Calculated properties

| Compound | Space group | Theory | Result |
|---|---|---|---|
| BaEuAg2Cu2Ge4 | C222, No. 21 | CHGNet 0.3.0 (machine-learned potential) | unit cell volume (Z = 2) 419.1 Å³ |
| Sr7MgSi4 | P-43m | r2SCAN | unit cell volume (12 atoms) 420.2 Å³; volume per atom 35.02 Å³ |